* rock-salt ZrN (space group Fm-3m), -1% biaxial strain in the (001) plane: PBEsol electron-phonon resistivity at 300 K 10.5 micro-ohm cm [expt.: unstrained ZrN (cubic, Fm-3m): resistivity 21.1 μΩ cm]
* hcp zinc (space group P63/mmc, no. 194), at 20 GPa: PBEsol electron-phonon resistivity at 300 K 4.3 micro-ohm cm [expt.: Zn (P63/mmc) at ambient pressure: resistivity 6 μΩ cm (293 K)]
* bcc vanadium, at 12 GPa: r2SCAN (remark: doubtful) electron-phonon resistivity at 300 K 24.4 micro-ohm cm [expt.: V (bcc, Im-3m) at ambient pressure: resistivity 19 μΩ cm (293 K)]
* AuCsSi (space group Immm, no. 71): r2SCAN electron-phonon resistivity at 300 K 51.5 micro-ohm cm